CrB-type CaSi (Cmcm)
functional: r²SCAN
conventional cell volume (8 atoms): 189.6 Å³

PdRh<sub>5</sub>Fe<sub>2</sub> (I4/mmm)
functional: r²SCAN
conventional cell volume: 218.0 Å³
number of atoms in the cell: 16

InY<sub>2</sub>P (R-3m)
functional: r²SCAN
conventional cell volume (hexagonal axes, 12 atoms): 315.9 Å³

RbCsHOBr (Cm)
functional: GGA-PBEsol
conventional cell volume: 279.9 Å³
number of atoms in the cell: 10
volume per atom: 27.99 Å³

CoHfP (P-6m2)
functional: r²SCAN
conventional cell volume: 42.37 Å³
number of atoms in the cell: 3

Ga<sub>2</sub>SeS (P6<sub>3</sub>mc)
functional: rev-vdW-DF2
conventional cell volume: 188.2 Å³
number of formula units Z: 2
volume per atom: 23.53 Å³

scandium orthophosphate (ScPO<sub>4</sub>) (I-4)
functional: MACE-MPA-0 (machine-learned potential)
conventional cell volume (12 atoms): 263.5 Å³

CuSe (P4/nmm)
functional: LDA
conventional cell volume (Z = 2): 71.64 Å³
volume per atom: 17.91 Å³

ordered Cd<sub>0.625</sub>Zn<sub>0.375</sub>Te (Cm)
functional: PET-OMAD-S (machine-learned potential)
conventional cell volume (32 atoms): 1017 Å³

erbium monosilicide (ErSi) (Cmcm)
functional: GGA-PBE
conventional cell volume (Z = 4): 167.9 Å³
volume per atom: 20.99 Å³

Zn<sub>2</sub>Pb<sub>2</sub>SSe<sub>3</sub> (R3m)
functional: GGA-PBEsol
conventional cell volume (hexagonal axes, 24 atoms): 663.0 Å³
volume per atom: 27.63 Å³

InZrN<sub>2</sub> (P4/mmm)
functional: LDA
conventional cell volume (Z = 1): 49.01 Å³

Föppl-structure lithium peroxide
functional: r²SCANh
conventional cell volume: 63.12 Å³
number of atoms in the cell: 8
volume per atom: 7.890 Å³

NaAsNI (R3m)
functional: GGA-PBEsol
conventional cell volume (hexagonal axes, 12 atoms): 228.0 Å³

Rh<sub>3</sub>Ta (R-3m)
functional: SOGGA
conventional cell volume (hexagonal axes, 12 atoms): 169.3 Å³

TiVCN (P4/mmm)
functional: PET-MAD-S 1.6 (machine-learned potential)
conventional cell volume (4 atoms): 37.29 Å³